First-principles data

With DFT-r2SCAN, we obtain for Ca₂PdO₄ (Pbam) (at 300 K) a median group velocity of heat-carrying phonons along the direction of lowest thermal conductivity of 2.3 km s⁻¹ and a median lifetime of the phonons responsible for heat conduction along the hardest heat-flow direction of 7.5 ps.
Calculations on Sr2PdSn (Amm2) with DFT-r2SCAN yield a PDOS(EF) of strontium 4d orbitals per eV per atom of Sr of 0.51, a PDOS(EF) of palladium 4d orbitals per eV per atom of Pd of 0.22, a PDOS(EF) of tin 5s orbitals per eV per atom of Sn of 0.011 and a PDOS(EF) of tin 5p orbitals per eV per atom of Sn of 0.74.
With DFT-r2SCAN, we obtain for Hf on Y's site next to a vacancy of Y in cubic Y2O3 (Ia-3) a pair binding energy (Hf_Y⁺ + V_Y³⁻ → (Hf_Y-V_Y)²⁻, energy released on pairing) of 1.06 eV.
With r2SCAN+U, we obtain for MgFe₃O₅ (Cmcm) an enthalpy of formation of -1.89 eV atom⁻¹.
With DFT-r2SCAN, we obtain for BaZnSn (P6₃/mmc) an unscreened free-carrier plasma energy ħω_p of 1.57 eV, a minimum unscreened plasma energy over polarizations of 0.91 eV, a position of the lowest plasmon resonance of 10.20 eV, a Q_LSP (−ε′/ε″) at 633 nm of 0.19, a percentage of solar radiation absorbed by an opaque slab of 55 % and a luminous transmittance of a 10 nm thick film of 42 %.
Calculations on La₂MnPt₄Sb₃ (P4̄m2) with DFT-r2SCAN yield a Mn NQCC (absolute value) of 11.4 MHz and a highest Mn NQR frequency of 3.42 MHz.
With DFT-r2SCAN, we obtain for In2PAs (Pm) an enthalpy of formation of -0.38 eV atom⁻¹.
With DFT-r2SCAN, we obtain for Cs₂B₁₂H₁₂ (Fm3̄) an enthalpy of formation of -0.43 eV atom⁻¹.
Calculations on MgCdSi₂P₄ (I4̄) with DFT-HSE06 yield a calculated band gap of 2.11 eV.
With DFT-r2SCAN, we obtain for LaAuRuO₄ (Pmc2₁) an enthalpy of formation of -1.85 eV atom⁻¹.
Calculations on AgSO₃F (P2₁) with DFT-r2SCAN yield a Fröhlich polaron constant α of conduction electrons of 3.76, an electron polaron stabilization energy of 117 meV, a polaron-renormalized electron effective mass of 1.3 m_e, a hole Fröhlich parameter αh of 12.2 and a mean LO phonon frequency ωLO of 29 meV.
With r2SCAN+U shifted to the HSE06 gap, we obtain for TlNiAu₂O₆ (C2/c) a long-wavelength index of refraction of 2.82, a high-frequency dielectric constant ε∞ of 7.93, a real refractive index (589 nm) of 3.33, an optical anisotropy Δn in the long-wavelength limit of 0.626, an optical anisotropy Δn (589 nm) of 0.919 and a threshold energy for direct absorption of 1 per micrometer of 1.86 eV.
With DFT-r2SCAN, we obtain for Ta₄Mn (I4/m) a compression modulus of 217 GPa.
With DFT-r2SCAN, we obtain for delta-Ni₂Al₃ a Ni–Al nearest-neighbor distance of 2.42 Å.
Calculations on BaGa₂SiSe₆ (P1) with r2SCAN+rVV10 yield an elastic tensor component C24 of 1.9 GPa, an elastic tensor component C25 of 1.9 GPa, an elastic tensor component C26 of -7.9 GPa, an elastic tensor component C34 of -3.3 GPa, an elastic tensor component C35 of 5.8 GPa and an elastic tensor component C36 of 3.1 GPa.
With r2SCAN+SOC, we obtain for electrons in In2SiTe6 (C2/c) (remark: The undoped crystal's own electrons and holes change the coefficient by 10 μV/K or more up to 10¹⁹ per cm³ at 900 K, and the second set's often at heavier doping and lower temperature too. Those values hang on the gap, and on giving electrons and holes the same relaxation time. r2SCAN usually makes a gap too narrow. HSE06 gives these bands a gap of 1.22 eV) a Seebeck coefficient (1e+18 cm⁻³ doping, 300 K) of -557 uV/K, a Seebeck coefficient (1e+19 cm⁻³ doping, 300 K) of -359 uV/K, a Seebeck coefficient (1e+20 cm⁻³ doping, 300 K) of -172 uV/K and a Seebeck coefficient (1e+21 cm⁻³ doping, 300 K) of -28 uV/K.
With r2SCAN with HSE06 band edges, we obtain for crystalline Ru₃Al on an a-HfSiO₄ substrate, with 2 O/nm² at the interface (remark: a learned potential made the glass; doubtful) a Schottky barrier height for holes of 4.027 eV.
Calculations on p-type carriers in AgGaGeSe₄ (I4̄) with HSE06+SOC yield a Seebeck coefficient (1e+18 cm⁻³ doping, 300 K) of 498 uV/K, a Seebeck coefficient (1e+19 cm⁻³ doping, 300 K) of 317 uV/K, a Seebeck coefficient (1e+20 cm⁻³ doping, 300 K) of 198 uV/K and a Seebeck coefficient (1e+21 cm⁻³ doping, 300 K) of 109 uV/K.
With DFT-r2SCAN, we obtain for Ge on Al's site next to a vacancy of O in alpha-Al2O3 (R-3c) (remark: Ge_Al–v_O can rearrange into a lower defect) an energy of the lowest-lying structure found with net charge +3 and pair distance 3.22 Å, referenced to the closest pair of -0.16 eV, an energy of the lowest-lying structure found with net charge +3 and pair distance 3.43 Å, referenced to the closest pair of -0.18 eV, an energy of the lowest-lying structure found with net charge +3 and pair distance 3.56 Å, referenced to the closest pair of -0.19 eV, an energy of the lowest-lying structure found with net charge +3 and pair distance 3.86 Å, referenced to the closest pair of -0.13 eV, an energy of the lowest-lying structure found with net charge +3 and pair distance 4.16 Å, referenced to the closest pair of -0.15 eV and an energy of the lowest-lying structure found with net charge +3 and pair distance 4.33 Å, referenced to the closest pair of -0.24 eV.
Calculations on ZrAuGa2 (P4/mmm) with DFT-r2SCAN yield a N(EF) with SOC of 0.33 per eV per atom.
Calculations on CoC₄N₂H₄Cl₂ (Cmmm) with r2SCAN+rVV10 and HSE06 (remark: has imaginary modes) yield a high-frequency dielectric constant ε∞ of 3.26, a phonon contribution to the static permittivity of 1.09, a refractive index of 1.81, a double refraction of 0.198, a below-gap reflectance of 0.082 and an electronic dipole polarizability of 15.0 Å³ per formula unit.
Calculations on Zn₂InF₈ (P1̄) with r2SCAN+rVV10 yield an average volume per atom of 12.6 Å³/atom.
With DFT-r2SCAN, we obtain for AlAsTe (Pca2₁) a main component Vzz of the EFG tensor at Al of 0.82 ×10²¹ V/m², an EFG asymmetry parameter η at the Al site of 0.44, an Al NQCC (absolute value) of 2.89 MHz, a highest Al NQR frequency of 0.838 MHz, a main component Vzz of the EFG tensor at As of 29.1 ×10²¹ V/m² and an EFG asymmetry parameter η at the As site of 0.02.
With r2SCAN+rVV10, we obtain for GeO₂(100) (P4₂/mnm) on top of TiPtGe(110) (F4̄3m) an ideal work of separation of 2.45 J/m2, a closest atomic contact across the interface of 1.79 Å and an interface dipole of 1.79 eV.
With DFT-r2SCAN, we obtain for Sc₃PdGaAl₂Ge₂ (Amm2) a main component Vzz of the EFG tensor at Pd of 0.57 ×10²¹ V/m², an EFG asymmetry parameter η at the Pd site of 0.07, a Pd NQCC (absolute value) of 9.16 MHz, a highest Pd NQR frequency of 2.75 MHz, a main component Vzz of the EFG tensor at Ga of -5.49 ×10²¹ V/m² and an EFG asymmetry parameter η at the Ga site of 0.21.
With r2SCAN shifted to the HSE06 gap, we obtain for Rb₂Li₂CeO₄ (C2/m) a RI at 589 nm (close to the ab-plane normal) of 1.79, an index of refraction along b at a wavelength of 589 nm of 1.89 and a refractive index at 589 nm in a direction 10° from the a axis of 1.90.
Calculations on CoGeF₆ (R3̄) (at 600 K) with r2SCAN+U yield a phonon thermal conductivity (κph) of 3.1 W m-1 K-1, a kL (no isotope scattering) of 3.1 W m-1 K-1, a lattice contribution to the thermal conductivity with 100 nm grains of 2.7 W m-1 K-1, a lattice component of thermal diffusivity of 0.95 mm²/s, an isochoric volumetric heat capacity of 3.28 MJ/(m³ K) and a heat-capacity-weighted mean anharmonic linewidth relative to frequency (%) of 5.8.
Calculations on Pt2Zn3Al (Fd-3m) with DFT-r2SCAN yield a G-modulus of 41.8 GPa, a Young modulus of 114 GPa, a negative ratio of transverse to axial strain of 0.37, a density of 11.1 g/cm³, a bulk modulus under hydrostatic loading of 141 GPa and an elastic anisotropy index Aᵁ of 0.32.
With DFT-r2SCAN, we obtain for ReP4 (Pbca) a main component Vzz of the EFG tensor at Re of 16.2 ×10²¹ V/m², an EFG asymmetry parameter η at the Re site of 0.96, a Re NQCC (absolute value) of 761 MHz and a highest Re NQR frequency of 202 MHz.
Calculations on Ti₂Pd₆Pt (C2/m) with DFT-r2SCAN yield a calculated band gap of 0.00 eV.
Calculations on LaMnAl₆ (P4/mmm) (spins alternating (001) planes) with PBEsol+SOC (remark: doubtful: it includes the strain energy of another functional's geometry) yield an energy relative to the FM-initialized state of 15.84 meV per Mn atom.
With r2SCAN shifted to the HSE06 gap, we obtain for BiOsSe (P21/c) a calculated blueshift of the absorption onset from the bandgap of 0.24 eV, a threshold energy for direct absorption of 10 per micrometer of 1.52 eV, an α_dir(589 nm) of 25 per μm and a maximum theoretical PV efficiency for a 0.5-micrometer-thick absorber (direct absorption only) of 25.8 %.